{"formula": "melt-quenched amorphous GeO2", "case": "indium dopant on a germanium site, average over sites", "xc": "HSE06", "remark": "this method missed its lab check; a learned potential made the glass; only 1 of 6 sites gave a value", "E_vert(-2→-1) referenced to the valence band maximum [eV]": 4.22, "vertical charge transition level below the CBM, charge -2 to -1 [eV]": 1.19}
{"formula": "Cr6 Ge3 Sb2 Si1 Ti6", "sg": "P-6", "case": "double counting: fixed, bands: pbesol, kelvin: 600", "xc": "PBEsol+DMFT at 600 K with a fixed double counting", "share of the density of states projected onto magnetic ions at the poorer gap edge in dynamical mean-field theory (0 if there is no gap or a wide band sets it) [%]": 0.00}